First-principles data

At the r²SCAN level, CrRh4 [I4/m] shows an absorption of a small sphere in water (400 to 700 nm) of 7.0 μm²/μm³ and an absorption of a small sphere in water (700 to 1350 nm) of 2.2 μm²/μm³. At the r2SCAN+rVV10 level, Zr3TaTe8 [R-3m] shows an absorption of a small sphere in water (400 to 700 nm) of 17 μm²/μm³ and an absorption of a small sphere in water (700 to 1350 nm) of 7.5 μm²/μm³. At the r²SCAN level, Ba₂RhZn₃ [Fmmm] shows an absorption of a small sphere in water (400 to 700 nm) of 23 μm²/μm³ and an absorption of a small sphere in water (700 to 1350 nm) of 6.9 μm²/μm³. At the r²SCAN level, La2Rh3PdGe4 [P-4m2] shows an absorption of a small sphere in water (400 to 700 nm) of 22 μm²/μm³ and an absorption of a small sphere in water (700 to 1350 nm) of 6.5 μm²/μm³. According to r²SCAN, LiZr₃In₄ [P4/mmm] has an absorption of a small sphere in water (400 to 700 nm) of 12 μm²/μm³ and an absorption of a small sphere in water (700 to 1350 nm) of 5.5 μm²/μm³. According to r²SCAN, FeB4 [Pnnm] has an absorption of a small sphere in water (400 to 700 nm) of 7.3 μm²/μm³ and an absorption of a small sphere in water (700 to 1350 nm) of 8.3 μm²/μm³. At the r²SCAN level, Mg₂Pd₃ [C2/m] shows an absorption of a small sphere in water (400 to 700 nm) of 21 μm²/μm³ and an absorption of a small sphere in water (700 to 1350 nm) of 4.7 μm²/μm³. At the r²SCAN level, Y₃Ru₂Ga [P4/mmm] shows an absorption of a small sphere in water (400 to 700 nm) of 16 μm²/μm³ and an absorption of a small sphere in water (700 to 1350 nm) of 6.7 μm²/μm³. According to r²SCAN, ScZr₂TaO [P4/mmm] has an absorption of a small sphere in water (400 to 700 nm) of 16 μm²/μm³ and an absorption of a small sphere in water (700 to 1350 nm) of 4.6 μm²/μm³. According to r²SCAN, SrYPd₂Ga₂ [P3̄m1] has an absorption of a small sphere in water (400 to 700 nm) of 34 μm²/μm³ and an absorption of a small sphere in water (700 to 1350 nm) of 4.1 μm²/μm³. According to r²SCAN, SrIr₄In₈ [I4/mmm] has an absorption of a small sphere in water (400 to 700 nm) of 20 μm²/μm³ and an absorption of a small sphere in water (700 to 1350 nm) of 6.2 μm²/μm³. According to r²SCAN, V₅CrGa₂ [I4/mmm] has an absorption of a small sphere in water (400 to 700 nm) of 9.0 μm²/μm³ and an absorption of a small sphere in water (700 to 1350 nm) of 3.1 μm²/μm³. At the r²SCAN level, CaScAu₂Ga₂ [P3̄m1] shows an absorption of a small sphere in water (400 to 700 nm) of 16 μm²/μm³ and an absorption of a small sphere in water (700 to 1350 nm) of 7.6 μm²/μm³. According to r²SCAN, Ir₄Ag₂B₃ [Amm2] has an absorption of a small sphere in water (400 to 700 nm) of 14 μm²/μm³ and an absorption of a small sphere in water (700 to 1350 nm) of 7.1 μm²/μm³. According to r²SCAN, CaAu2Ga2 [I4/mmm] has an absorption of a small sphere in water (400 to 700 nm) of 27 μm²/μm³ and an absorption of a small sphere in water (700 to 1350 nm) of 4.1 μm²/μm³. According to r²SCAN, Sc₂IrGa₃ [Fmmm] has an absorption of a small sphere in water (400 to 700 nm) of 13 μm²/μm³ and an absorption of a small sphere in water (700 to 1350 nm) of 5.1 μm²/μm³. According to r²SCAN, BaCu6P4 [I4/mmm] has an absorption of a small sphere in water (400 to 700 nm) of 30 μm²/μm³ and an absorption of a small sphere in water (700 to 1350 nm) of 5.1 μm²/μm³. According to r²SCAN, Sc4PdGa12 [Im-3m] has an absorption of a small sphere in water (400 to 700 nm) of 12 μm²/μm³ and an absorption of a small sphere in water (700 to 1350 nm) of 3.6 μm²/μm³. According to r²SCAN, VNi₁₂Sn₃ [P4/mmm] has an absorption of a small sphere in water (400 to 700 nm) of 16 μm²/μm³ and an absorption of a small sphere in water (700 to 1350 nm) of 2.7 μm²/μm³. According to r²SCAN, Ti3VIn2 [P-3m1] has an absorption of a small sphere in water (400 to 700 nm) of 13 μm²/μm³ and an absorption of a small sphere in water (700 to 1350 nm) of 4.4 μm²/μm³. According to r²SCAN, Y₃RhGa₃Sn₂ [P6̄2m] has an absorption of a small sphere in water (400 to 700 nm) of 11 μm²/μm³ and an absorption of a small sphere in water (700 to 1350 nm) of 3.3 μm²/μm³. According to r²SCAN, Th₂Hg [I4/mcm] has an absorption of a small sphere in water (400 to 700 nm) of 14 μm²/μm³ and an absorption of a small sphere in water (700 to 1350 nm) of 2.9 μm²/μm³. At the r2SCAN+rVV10 level, CoTaTe₅ [Cmcm] shows an absorption of a small sphere in water (400 to 700 nm) of 13 μm²/μm³ and an absorption of a small sphere in water (700 to 1350 nm) of 6.5 μm²/μm³. At the r²SCAN level, SrMg₃ [R3̄m] shows an absorption of a small sphere in water (400 to 700 nm) of 23 μm²/μm³ and an absorption of a small sphere in water (700 to 1350 nm) of 3.9 μm²/μm³.